Calculated properties

According to r²SCAN with HSE06 band edges, a gallium vacancy in BaGa(BO$_3$)F$_2$ (No. 176) (in the growth that favours it most) has a defect formation energy at the valence band maximum (q = +3) of 4.18 eV, a defect formation energy at the valence band maximum (q = +2) of 4.19 eV, a defect formation energy at the valence band maximum (q = +1) of 5.15 eV, a defect formation energy at the valence band maximum (q = 0) of 6.12 eV, a defect formation energy at the valence band maximum (q = -1) of 8.22 eV and a defect formation energy at the valence band maximum (q = -2) of 10.74 eV.
At the r²SCAN+rVV10 with HSE06 band edges level, an oxygen vacancy in laurionite-type barium hydroxide iodide (in the growth that favours it most) shows a defect formation energy at the valence band maximum (q = +2) of -1.40 eV, a defect formation energy at the valence band maximum (q = 0) of 1.46 eV and a defect formation energy at the valence band maximum (q = -1) of 7.09 eV.
According to r²SCAN with HSE06 band edges, F on S's site in Cu2CdSnSe2S2 (C2) (in the growth that favours it most) has a defect formation energy at the valence band maximum (q = +1) of 0.56 eV and a defect formation energy at the valence band maximum (q = -1) of 2.05 eV.
According to r²SCAN+rVV10 with HSE06 band edges, antisite cadmium on the tellurium sublattice in ordered Mg$_{0.5}$Cd$_{0.5}$Te (No. 31) (site 2a at 0 0.08 0.37, in the growth that favours it most) (remark: further charges may be stable) has a defect formation energy at the valence band maximum (q = +2) of 0.57 eV, a defect formation energy at the valence band maximum (q = +1) of 1.78 eV, a defect formation energy at the valence band maximum (q = 0) of 2.96 eV, a defect formation energy at the valence band maximum (q = -1) of 4.95 eV and a defect formation energy at the valence band maximum (q = -2) of 7.71 eV.
According to r²SCAN with HSE06 band edges, a zinc vacancy in BaZn$_3$V$_2$O$_8$(OH)$_2$ (No. 166) (in the growth that favours it most) (remark: By its imaginary polar vibration the perfect crystal would distort at 0 K, and these numbers are for the undistorted form) has a defect formation energy at the valence band maximum (q = +2) of 2.44 eV, a defect formation energy at the valence band maximum (q = +1) of 2.67 eV and a defect formation energy at the valence band maximum (q = -2) of 5.65 eV.
According to r²SCAN+rVV10 with HSE06 band edges, an iron atom occupying a magnesium lattice site in Sr$_2$MgBiSb (No. 36) (in the growth that favours it most) has a defect formation energy at the valence band maximum (q = +2) of 1.36 eV, a defect formation energy at the valence band maximum (q = +1) of 1.04 eV, a defect formation energy at the valence band maximum (q = 0) of 1.28 eV and a defect formation energy at the valence band maximum (q = -1) of 2.21 eV.
At the r²SCAN+rVV10 with HSE06 band edges level, antisite mercury on the magnesium sublattice in ordered Mg$_{0.5}$Hg$_{0.5}$SnP$_2$ (No. 82) (in the growth that favours it most) shows a defect formation energy at the valence band maximum (q = 0) of 0.16 eV.
At the r²SCAN+rVV10 with HSE06 band edges level, C on As's site in CuGa2AsTe2 (I-4m2) (in the growth that favours it most) shows a defect formation energy at the valence band maximum (q = 0) of 2.30 eV and a defect formation energy at the valence band maximum (q = -1) of 2.33 eV.
At the r²SCAN with HSE06 band edges level, a copper interstitial in Cu$_2$HfTe$_3$ (No. 12) (in the growth that favours it most) shows a defect formation energy at the valence band maximum (q = +1) of 0.56 eV, a defect formation energy at the valence band maximum (q = 0) of 1.05 eV and a defect formation energy at the valence band maximum (q = -1) of 2.38 eV.
According to r²SCAN with HSE06 band edges, antisite germanium on the magnesium sublattice in magnesium germanium arsenide (No. 122) (in the growth that favours it most) has a defect formation energy at the valence band maximum (q = +2) of -0.29 eV, a defect formation energy at the valence band maximum (q = +1) of 0.47 eV, a defect formation energy at the valence band maximum (q = 0) of 1.48 eV, a defect formation energy at the valence band maximum (q = -1) of 3.29 eV, a defect formation energy at the valence band maximum (q = -2) of 4.89 eV and a defect formation energy at the valence band maximum (q = -3) of 6.80 eV.
According to r²SCAN with HSE06 band edges, a chlorine interstitial in Tm$_4$O$_4$(BO$_3$)Cl (No. 14) (in the growth that favours it most) has a defect formation energy at the valence band maximum (q = +1) of 2.25 eV and a defect formation energy at the valence band maximum (q = 0) of 3.92 eV.
According to r²SCAN with HSE06 band edges, a hafnium atom occupying a scandium lattice site in scandium sesquisulfide (No. 70) (site 16g at 0.12 0.12 0.04, in the growth that favours it most) (remark: further charges may be stable) has a defect formation energy at the valence band maximum (q = +1) of -1.93 eV and a defect formation energy at the valence band maximum (q = 0) of 0.04 eV.
According to r²SCAN with HSE06 band edges, a magnesium atom occupying an erbium lattice site in NaErO$_2$ (No. 15) (site 4e at 0 0.31 0.25, in the growth that favours it most) (remark: further charges may be stable) has a defect formation energy at the valence band maximum (q = +1) of 1.40 eV, a defect formation energy at the valence band maximum (q = 0) of 1.26 eV and a defect formation energy at the valence band maximum (q = -1) of 2.44 eV.
At the r²SCAN with HSE06 band edges level, a copper atom occupying a silicon lattice site in zinc-blende silicon carbide (in the growth that favours it most) shows a defect formation energy at the valence band maximum (q = +1) of 4.35 eV, a defect formation energy at the valence band maximum (q = 0) of 4.64 eV, a defect formation energy at the valence band maximum (q = -1) of 6.24 eV, a defect formation energy at the valence band maximum (q = -2) of 8.45 eV and a defect formation energy at the valence band maximum (q = -3) of 11.40 eV.
According to r²SCAN with HSE06 band edges, a praseodymium atom occupying a lanthanum lattice site in La$_3$BeAlS$_7$ (No. 173) (in the growth that favours it most) has a defect formation energy at the valence band maximum (q = +2) of 0.27 eV, a defect formation energy at the valence band maximum (q = +1) of 0.05 eV and a defect formation energy at the valence band maximum (q = 0) of 0.06 eV.
At the r²SCAN with HSE06 band edges level, a magnesium atom occupying a sodium lattice site in sodium orthogermanate (No. 2) (site 2i at 0.26 0.24 0.01, in the growth that favours it most) shows a defect formation energy at the valence band maximum (q = +1) of -2.61 eV and a defect formation energy at the valence band maximum (q = 0) of 1.90 eV.
According to r²SCAN+rVV10 with HSE06 band edges, a lead atom occupying a bismuth lattice site in tetradymite Bi$_2$Te$_2$S (in the growth that favours it most) has a defect formation energy at the valence band maximum (q = 0) of 0.65 eV and a defect formation energy at the valence band maximum (q = -1) of 0.65 eV.
At the r²SCAN+rVV10 with HSE06 band edges level, a promethium atom occupying a mercury lattice site in ordered Hg$_{0.25}$Cd$_{0.75}$Cl$_2$ (No. 166) (in equilibrium with the phases into which the crystal would decompose) shows a defect formation energy at the valence band maximum (q = +1) of -1.19 eV and a defect formation energy at the valence band maximum (q = -1) of 5.24 eV.
According to r²SCAN with HSE06 band edges, In on Si's site in Si2ON2 (Cmc21) (in the growth that favours it most) (remark: further charges may be stable) has a defect formation energy at the valence band maximum (q = 0) of 4.62 eV and a defect formation energy at the valence band maximum (q = -1) of 6.07 eV.
According to r²SCAN+rVV10 with HSE06 band edges, a tellurium vacancy in Te$_4$O$_9$ (No. 148) (site 18f at 0.02 0.28 0.58, in equilibrium with the phases into which the crystal would decompose) (remark: further charges may be stable) has a defect formation energy at the valence band maximum (q = +4) of 2.68 eV, a defect formation energy at the valence band maximum (q = +3) of 2.38 eV, a defect formation energy at the valence band maximum (q = +2) of 2.86 eV, a defect formation energy at the valence band maximum (q = +1) of 3.99 eV, a defect formation energy at the valence band maximum (q = 0) of 5.19 eV and a defect formation energy at the valence band maximum (q = -1) of 7.48 eV.
According to r²SCAN+rVV10 with HSE06 band edges, Mg on In's site in Ba2BiInS5 (Cmc21) (in the growth that favours it most) (remark: further charges may be stable) has a defect formation energy at the valence band maximum (q = +1) of 0.07 eV and a defect formation energy at the valence band maximum (q = -1) of 1.05 eV.
According to r²SCAN with HSE06 band edges, a phosphorus atom occupying a silicon lattice site in MgGa$_2$SiN$_4$ (No. 121) (in the growth that favours it most) has a defect formation energy at the valence band maximum (q = +1) of -2.42 eV and a defect formation energy at the valence band maximum (q = 0) of 1.73 eV.
According to r²SCAN+rVV10 with HSE06 band edges, a copper vacancy in stannite Cu$_2$ZnSiTe$_4$ (in the growth that favours it most) has a defect formation energy at the valence band maximum (q = 0) of 0.41 eV and a defect formation energy at the valence band maximum (q = -1) of 0.45 eV.
According to r²SCAN with HSE06 band edges, antisite lanthanum on the hafnium sublattice in LaCuHf$_2$N$_4$ (No. 63) (in equilibrium with the phases into which the crystal would decompose) has a defect formation energy at the valence band maximum (q = 0) of 1.72 eV and a defect formation energy at the valence band maximum (q = -1) of 1.72 eV.